Calculated properties

When Rb2SnI6 (P4/mnc) is calculated with GGA-PBE, the magnetic moment is 0.00 μB/formula unit.
When C₃MoTi₃ (Cmcm) is calculated with r2SCAN meta-GGA, the net moment is 0.00 μB per formula unit.